Calculated properties

Within r²SCAN+U+rVV10, trigonal Cl3Fe (space group P312) (remark: without LO-TO splitting) is found to have a highest optical phonon frequency at Γ of 346 1/cm.
rhombohedral Bi2Ga3In2P3 (space group R3m) (with the lattice vectors of In2Ga3As3Bi2) was studied in PET-MAD-S 1.6 (machine-learned potential) (remark: without LO-TO splitting), where its highest optical phonon frequency at Γ equals 342 1/cm.